Simulation summary

rock-salt InN (Fm-3m) by derived from AMSET without the carriers' screening of phonons (r2SCAN's bands fitted to HSE06's, with spin-orbit coupling), and from the phonons' Boltzmann equation (r2SCAN) => peak figure of merit with electrons at 900 K for the lattice scaled from 300 K 0.086